compound	symmetry	case	functional	result
potassium sodium telluride (KNaTe)	Pnma	H interstitial defect (Hᵢ)	r2SCAN+rVV10 with HSE06 band edges	(+1/−1) transition level above the valence band 1.62 eV; (+1/−1) transition level below the conduction band 1.28 eV
AlLiSi₂O₆	C2/c	substitutional Ni on the Li site (Ni_Li)	hybrid DFT (HSE06)	(+1/0) donor level above the valence band 4.45 eV; donor ionization energy (+1/0) 3.09 eV; (−2/−3) triple acceptor level above the valence band 6.79 eV; (−2/−3) triple acceptor level below the conduction band 0.75 eV